Compound; Symmetry; Functional; Result
ScZnTlC2; P-4m2, #115; MACE-MPA-0 (machine-learned potential); cell volume V (5 atoms) 81.89 Å³
NbPO5; C2; r2SCANh; "cell volume V 308.0 Å³; number of formula units Z 4; volume per atom 11.00 Å³"
GaSiSe3; R-3; HSE06+D3; "cell volume V (hexagonal axes) 648.9 Å³; number of atoms in the cell 30"
MoCr2Ge6; C222; DFT-r2SCAN; "cell volume V (18 atoms) 254.5 Å³; volume per atom 14.14 Å³"
Nb2TaMoSe8; Pmm2, #25; r2SCAN+D3(BJ); "cell volume V 261.8 Å³; number of atoms in the cell 12"
NaBiTi2O6; R3; DFT-PBEsol; cell volume V (hexagonal axes, 30 atoms) 348.8 Å³
2H-zinc sulphide; -; DFT (LDA); "cell volume V 73.93 Å³; number of formula units Z 2"
Ti3Ru3C2N4; P3m1; optPBE-vdW; "cell volume V 123.6 Å³; number of formula units Z 1; volume per atom 10.30 Å³"
YIn6GaN8; P3m1; DFT-r2SCAN; cell volume V (16 atoms) 246.3 Å³
La5Tc2O12; C2/m; DFT-r2SCAN; cell volume V (Z = 2) 576.8 Å³
CuInI4; C2/m; rev-vdW-DF2; cell volume V (12 atoms) 401.4 Å³
KTaTe3; Cmc21; r2SCAN+rVV10; cell volume V (Z = 4) 661.4 Å³
HfTiRh2Si2; Pmn21; r2SCAN+SOC; "cell volume V 179.9 Å³; number of formula units Z 2; volume per atom 14.99 Å³"
Zn3MnTe4; P-43m; r2SCAN+rVV10; "cell volume V 231.2 Å³; number of formula units Z 1"
cubic barium disilicide; P4132, #213; PET-OMAD-S (machine-learned potential); "cell volume V (12 atoms) 297.4 Å³; volume per atom 24.78 Å³"
CsKS; P4/nmm; DFT-HSE06; cell volume V (6 atoms) 218.9 Å³